DFT results

Within r2SCAN+rVV10, BaNpS3 (space group No. 62) is found to have a cell volume per atom of 27.7 A^3/atom.

Within r2SCAN, amorphous aluminum silicon oxide (Al0.67Si0.33O1.665) (remark: a learned potential made the glass) is found to have an E_form of -3.039 eV per atom.

Within r2SCAN+rVV10, C7H13NO4 (space group No. 7) is found to have an energy separation between the two highest valence bands of 0.00 eV.

V6WMo3 (space group No. 11) was studied in r2SCAN, where its Fermi-level DOS projected onto V 3d orbitals (per eV per V atom) equals 0.87, its Fermi-level DOS projected onto W 5d orbitals (per eV per W atom) equals 0.47 and its Fermi-level DOS projected onto Mo 4d orbitals (per eV per Mo atom) equals 0.47.

Within r2SCAN, Sr4Au9Al13 (space group No. 187) is found to have a perceptual lightness L* of 80, an a* of 4, a colour coordinate b* of 7 and a chroma C* of 8.

Within HSE06, β-Ga2O3 (space group No. 12) is found to have an E_f of -1.96 eV per atom. Measurements on it find a formation enthalpy of -1089.1 kJ/mol (monoclinic, 298 K).

Within r2SCAN+U+rVV10, C6H4CuN2O10 (space group No. 15) is found to have an energy above the ground-state hull of 459 meV per atom and a mass density of 2.47 g/cc.

Within r2SCAN, amorphous N28Ti28Mg23Cu21 (remark: a learned potential made the glass) is found to have a ρ of 4.500 g/cc and an E_form of -0.757 eV per atom.

a-SiSrAlON (29.3 at.% Si, 8.8 at.% Sr, 3.8 at.% Al, 28.5 at.% O and 29.7 at.% N) was studied in r2SCAN (remark: a learned potential made the glass), where its εs equals 9.809.

Sr2CrMn2P2O2 (space group I4/mmm) was studied in r2SCAN, where its modulus of rigidity (G) equals 58 GPa and its tensile modulus equals 138 GPa.

CaGa2S2Te2 (space group C2) was studied in PET-OMAD-S+D3(BJ) (machine-learned potential), where its min. optical phonon freq. at Γ (imag. as negative) equals 46.58 1/cm.

Within HSE06, Ca3HfZr2N6 (space group C2/m) is found to have a cell volume per atom of 13.1 A^3/atom.

Within r2SCAN, Ti5WAl2 (space group I4/mmm) is found to have a net spin moment of 0.00 μB per atom.

HfAg2Zn9 (space group No. 166) was studied in r2SCAN, where its free-carrier plasma frequency equals 3.61 eV, its r.m.s. Fermi speed equals 5.08 ×10⁵ m/s, its ρ0λ product equals 21.6 ×10⁻¹⁶ Ω m², its ħω_p,min equals 3.36 eV, its largest principal plasma frequency equals 3.73 eV and its product of resistivity and electron mean free path along the most favourable axis equals 19.9 ×10⁻¹⁶ Ω m².

a-SiAlSrON (22.9 at.% Si, 13 at.% Al, 3.5 at.% Sr, 44.2 at.% O and 16.4 at.% N) was studied in r2SCAN+rVV10 (remark: a learned potential made the glass), where its minimum thermal conductivity at 300 K (Cahill-Pohl model) equals 1.3 W m-1 K-1, its high-temperature k_min from the Cahill model equals 1.6 W m-1 K-1, its longitudinal sound velocity vl equals 6.99 km/s and its transverse speed of sound equals 3.99 km/s.

Within PBEsol, the (110) surface of MgZn2Te3 (space group Cmc21) (12.8 Å film) is found to have a γ_surf of 0.30 J/m2.